formula & space group & method & remark & result \\
\hline
Ba2HgO3 & R-3m & r2SCAN meta-GGA & - & unit cell volume (hexagonal axes) 409.5 Å³; number of formula units Z 3 \\
KTaSe2 & P63/mmc & r2SCAN meta-GGA & - & unit cell volume 181.0 Å³; number of atoms in the cell 8 \\
La2CrAlO6 & P4/mmm & r2SCAN meta-GGA & not the ground state & unit cell volume (10 atoms) 112.5 Å³ \\
GaB2NSb2 & P3m1 & GGA-PBEsol & - & unit cell volume 96.24 Å³; number of atoms in the cell 6; volume per atom 16.04 Å³ \\
Rh4Si3Sb & Pm & r2SCAN meta-GGA & - & unit cell volume (8 atoms) 121.0 Å³ \\
La2VIr3Ge4 & P-4m2 & r2SCAN meta-GGA & - & unit cell volume (Z = 1) 190.8 Å³; volume per atom 19.08 Å³ \\
Pt10PdAu & C2/m & OFR2 & - & unit cell volume (24 atoms) 365.4 Å³ \\
W3Ru5 & P-6m2 & r2SCAN meta-GGA & - & unit cell volume (Z = 1) 115.4 Å³ \\